First-principles data

We ran PBEsol on InBGaAl<sub>2</sub>N<sub>5</sub> (space group R3m) and found that its lowest optical phonon at the zone centre (negative if imaginary) is 68.89 cm⁻¹.
When Bi<sub>2</sub>AgNaS<sub>4</sub> (space group R-3m) is calculated with PBEsol, harmonic, the top of the phonon spectrum by PBEsol is 265 cm⁻¹, the most imaginary phonon (negative, or 0 if there is none) by PBEsol is 0 cm⁻¹, the lowest optical phonon at Γ (negative if imaginary) by PBEsol is 34 cm⁻¹, the mean frequency of Ag's vibrations by PBEsol is 70 cm⁻¹, the root-mean-square displacement of Ag along one axis at 298 K by PBEsol is 0.133 Å and the root-mean-square displacement of Ag along one axis at 0 K by PBEsol is 0.0494 Å.
We ran DD-r2SCANH with spin-orbit coupling on ScLiBr<sub>4</sub> (space group P2) and found that its calculated band gap is 5.10 eV.
When cubic perovskite CsCaBr3 (space group Pm-3m) is calculated with PBEsol (remark: without LO-TO splitting), the top optical phonon is 208 cm⁻¹.
When Nb2Al (space group I4/mmm) is calculated with r2SCAN, the largest atomic moment is 0.24 μB, the magnetisation is 0.16 T, the size of the spin polarisation at Fermi level is 22 % and the lead of parallel spins over the best other order is 12 meV per magnetic atom.
We ran r2SCAN+D3(BJ) on Rb3NaBr4 (space group Pm-3m) (remark: doubtful: it includes the strain energy of another functional's geometry) and found that its energy of mixing from NaBr and RbBr in the Fm-3m structure is 60.84 meV/atom.
When Be<sub>2</sub>IrLi (space group Fm-3m) is calculated with r2SCAN, the root-mean-square Fermi velocity is 10.64 10⁵ m/s.
We ran r2SCAN+rVV10 on Ta2O3(C2O4)2 (space group C2/m) and found that its volume is 13.7 Å³ per atom.